Computed values

[DFT (r2SCAN)] Ti2Si3C5 in P3m1, lattice parameters set to W2Si3C5 values: avg. NN distance rNN = 1.916 angstrom, mean distance between the titanium site and the 4 closest atoms = 2.027 angstrom
[hybrid DFT (HSE06)] scheelite-type ScVO4 in I41/a, (001) surface, 7.9 Å film: avg. NN distance rNN = 1.773 angstrom, slab thickness between the outermost nuclei = 7.106 angstrom, shortest interatomic distance = 1.677 angstrom
[DFT (r2SCAN)] Cs2HfF4Br2 in C2/m, +3% biaxial strain in the (001) plane, other dimensions held: avg. NN distance rNN = 2.376 angstrom, minimum distance from F to its nearest neighbors = 1.976 angstrom, maximum distance from F to its first-shell neighbors = 1.976 angstrom
[DFT-PBEsol] Mn4GaGe3 in R3, +3.6% equibiaxial strain in (10-10), other strain components zero: avg. NN distance rNN = 2.431 angstrom, minimum distance from Ge to its nearest neighbors = 2.395 angstrom, maximum distance from Ge to its first-shell neighbors = 3.024 angstrom
[DFT-PBEsol] Hf5MnSb2(101) surface in I4/mcm, 9.8 Å thick film: avg. NN distance rNN = 2.677 angstrom, slab thickness between the outermost nuclei = 8.555 angstrom, shortest interatomic distance = 2.455 angstrom
[DFT (r2SCAN)] InSnSb in P3m1, [0001] axis strained by +1.5%, remaining dimensions unchanged: avg. NN distance rNN = 3.030 angstrom, minimum distance from Sn to its nearest neighbors = 2.980 angstrom, maximum distance from Sn to its first-shell neighbors = 3.223 angstrom
[hybrid DFT (HSE06)] AgGa3As2S2 in P-4m2, on the lattice of AgGa3As2Se2: avg. NN distance rNN = 2.461 angstrom, mean distance between the sulfur site and the 4 closest atoms = 2.531 angstrom
[hybrid DFT (HSE06)] Y3Sc2GaN6 in C2/m, on the lattice of Y3Sc2InN6: avg. NN distance rNN = 2.279 angstrom, mean distance between the gallium site and the 6 closest atoms = 2.311 angstrom